| compound | symmetry | case | theory | result |
|---|---|---|---|---|
| Ba2Fe2OSe2F2 | I4/mmm | - | DFT (r2SCAN) | distance between the nearest iron and oxygen atoms 2.09 Å; distance between the nearest barium and fluorine atoms 2.62 Å; distance between the nearest iron and selenium atoms 2.72 Å |
| Rb₂K₂HgSb₂ (rubidium potassium mercury antimonide) | R3̄m | - | r2SCAN+rVV10 | hull distance 0.0 meV atom⁻¹; energy of cohesion 1.95 eV atom⁻¹; calculated density 3.62 g/cc; ΔHf (incl. SOC) -0.556 eV atom⁻¹ |
| CaInPuCl₆ (calcium indium plutonium chloride) | P3̄1c | - | r2SCAN+U | μ0M 0.20 T |
| 1T-NbTe2 | P-3m1 | +2.25% uniaxial strain along [11-20] | r2SCAN+D3(BJ) | lowest q = 0 optical phonon frequency ν_opt (minus sign if imaginary) 111.8 cm^-1 |